DFT results

Mo3Zn2N in P4132 by HSE06 hybrid DFT → computed band gap 0.00 eV
PSr in P-62m by HSE06 hybrid DFT → computed band gap 1.14 eV
ordered Ge0.2Si0.8C in I-4m2 by mBEEF → computed band gap 1.83 eV
cubic FLaO in F-43m by DFT-LDA → computed band gap 4.75 eV
Hf4ZnSn in P4/nmm, 2 + 2 superlattice by r2SCAN meta-GGA → computed band gap 0.00 eV
LiFeWO4Cl in P21/m by HSE06 hybrid DFT → computed band gap 3.44 eV
Ir2S3 in Pbcn by HSE06 hybrid DFT → computed band gap 1.78 eV
Rb3SnF7 in Cm by HSE06 hybrid DFT → computed band gap 6.51 eV
P2Sr3 in P-3m1 by HSE06 hybrid DFT → computed band gap 1.18 eV
N8Pb3Si3 in P-6, in the Ge3Si3N8 lattice by HSE06 hybrid DFT → computed band gap 1.48 eV
CuF2Li in R-3m by r2SCAN meta-GGA → computed band gap 2.20 eV
BaAu3Sn4 in P4/mmm by r2SCAN meta-GGA → computed band gap 0.00 eV
ordered CaSe0.25Te0.75 in Cmmm, +1.5% uniaxial deformation along [010] by HSE12s → computed band gap 2.37 eV
AgCo2F8Zn in Cmmm by HSE06 hybrid DFT → computed band gap 1.21 eV
CuDy2O5Sr in Pnma by HSE06 hybrid DFT (remark: 4f levels left out) → computed band gap 3.85 eV
O5Pb2Ru in I4mm by r2SCAN+rVV10 → computed band gap 1.04 eV
LiMnO4Ti in C2/c by HSE06 hybrid DFT → computed band gap 2.78 eV
SnPbCd2Br4I4 in P-1, +0.75% biaxial strain in the (100) plane by r2SCAN+rVV10 → computed band gap 2.41 eV
ZnInGa in C2/m by r2SCAN meta-GGA → computed band gap 0.00 eV
LuCuCd in P63/mmc by HISS → computed band gap 0.00 eV
AuCo2PdPt4 in P4mm by DFT (PBEsol) → computed band gap 0.00 eV
MgTe3Zn2 in Imm2 by HISS → computed band gap 2.88 eV
Cr5FeMo4 in P4/mmm by MS-PBEl → computed band gap 0.00 eV
ClO4PSn in C2/c by HSE06 hybrid DFT → computed band gap 4.63 eV